| formula | space group | theory | result |
|---|---|---|---|
| tetragonal K2HgO2 | I4/mmm | r2SCAN+rVV10 | volume of the conventional unit cell 206.5 Å³; number of formula units Z 2 |
| CaFe2Al2C | P4/mmm | r2SCAN | conventional cell volume 87.18 Å³; number of formula units Z 1 |